First-principles data

We ran r2SCAN+rVV10 on Sn$_2$SbS$_2$I$_3$ (space group Cmc2$_1$, No. 36) and found that its volume of the conventional unit cell is 1033 Å³ and its number of formula units Z is 4.
We ran r2SCAN on Ge$_2$Sb$_2$SeTe$_4$ (space group Cm, No. 8) and found that its unit cell volume is 562.2 Å³ and its number of formula units Z is 2.
We ran PBE on NaCl-type KH and found that its cell volume (8 atoms) is 184.6 Å³.
When MgZnS$_2$ (space group Pna2$_1$, No. 33) is calculated with HSEsol, the unit cell volume (16 atoms) is 333.1 Å³.
When Cs$_4$Ge(P$_2$Se$_6$)$_2$ (space group Pca2$_1$, No. 29) is calculated with PBE (remark: it relaxed far from the starting structure), the volume of the conventional unit cell (84 atoms) is 3054 Å³ and the volume per atom is 36.36 Å³.
We ran r2SCAN+U+rVV10 on MnIn$_3$Br$_5$ (space group I4/mcm, No. 140) and found that its conventional cell volume is 1098 Å³ and its number of formula units Z is 4.
We ran MACE-MPA-0 (machine-learned potential) on zinc-blende HgSe (space group F-43m) and found that its volume of the conventional unit cell is 248.9 Å³ and its number of atoms in the cell is 8.
We ran LDA on In$_3$AlP$_4$ (space group I-42m, No. 121) and found that its conventional cell volume (16 atoms) is 376.1 Å³ and its volume per atom is 23.51 Å³.
We ran PBEsol on LiHF$_2$ (space group R-3m, No. 166) and found that its unit cell volume (hexagonal axes) is 100.8 Å³, its number of atoms in the cell is 12 and its volume per atom is 8.403 Å³.
We ran PBEsol on BeAg2I2Br2 (space group Fmm2) and found that its volume of the conventional unit cell is 854.3 Å³ and its number of atoms in the cell is 28.
We ran PBEsol on ScAu$_2$Zn (space group Fm-3m, No. 225) and found that its volume of the conventional unit cell is 271.5 Å³ and its number of formula units Z is 4.
We ran PBE on CuAu-ordered GaInSb$_2$ and found that its unit cell volume (4 atoms) is 132.2 Å³.
When CsSrRhF$_6$ (space group Imma, No. 74) is calculated with r2SCAN, the unit cell volume (Z = 4) is 639.4 Å³.
When SnSi$_3$O$_8$ (space group P-4m2, No. 115) is calculated with rigid-ion Morse (force field), the volume of the unit cell is 235.2 Å³ and the number of formula units Z is 1.
When MnThTe$_3$ (space group Cmcm, No. 63) is calculated with r2SCAN+rVV10, the volume of the conventional unit cell is 590.0 Å³, the number of atoms in the cell is 20 and the volume per atom is 29.50 Å³.
When Ce$_2$Re$_3$Si$_5$ (space group P4/mnc, No. 128) is calculated with r2SCAN, the volume of the unit cell is 678.8 Å³ and the number of atoms in the cell is 40.
We ran BEEF-vdW on Sn$_4$GeSi$_3$ (space group R3m, No. 160) and found that its cell volume (hexagonal axes) is 693.2 Å³ and its number of formula units Z is 3.
We ran CHGNet 0.3.0+D3(BJ) (machine-learned potential) on KLiBi$_2$O$_6$ (space group R32, No. 155) and found that its unit-cell volume (hexagonal axes) is 415.2 Å³ and its number of formula units Z is 3.
We ran r2SCAN on Zr4PtGa (space group I422) and found that its unit cell volume (12 atoms) is 243.2 Å³.
We ran r2SCAN on Au$_8$Ag$_3$Al$_2$ (space group Cmmm, No. 65) and found that its volume of the unit cell (Z = 2) is 479.9 Å³ and its volume per atom is 18.46 Å³.
When BaIrSi (space group P2$_1$3, No. 198) is calculated with r2SCAN, the volume of the unit cell is 292.9 Å³ and the number of formula units Z is 4.
We ran PBEsol on HfSiSe$_4$ (space group I4$_1$/amd, No. 141) and found that its unit cell volume (Z = 4) is 577.0 Å³.
When Ti3MoCo2Si3 (space group Amm2) is calculated with r2SCAN+rVV10, the cell volume (Z = 2) is 241.1 Å³.
When KScV3O5 (space group P2/m) is calculated with r2SCAN+U, the volume of the unit cell is 228.6 Å³ and the number of formula units Z is 2.
When NaSrCl3 (space group R-3) is calculated with r2SCAN+rVV10, the unit cell volume (hexagonal axes, 30 atoms) is 848.4 Å³ and the volume per atom is 28.28 Å³.
We ran PBEsol on IrNiSi (space group F-43m, No. 216) and found that its cell volume (12 atoms) is 165.5 Å³.
When TaWN$_2$ (space group Imm2, No. 44) is calculated with HISS, the unit cell volume (Z = 4) is 163.9 Å³.
When Sm2O2Te (space group I4/mmm) is calculated with PBE, the volume of the conventional unit cell is 207.3 Å³ and the number of formula units Z is 2.
When MoTaSe$_4$ (space group P-6m2, No. 187) is calculated with vdW-DF-C09, the volume of the conventional unit cell is 127.1 Å³ and the number of atoms in the cell is 6.
When NiSc$_2$O$_4$ (space group P2$_1$/c, No. 14) is calculated with r2SCAN+U, the unit-cell volume (28 atoms) is 309.4 Å³.
When monoclinic ZrO$_2$ is calculated with r2SCAN, the unit cell volume (12 atoms) is 141.6 Å³.
When W$_3$VS$_7$Se (space group P3m1, No. 156) is calculated with PBE+D3(BJ), the cell volume V (Z = 1) is 209.4 Å³.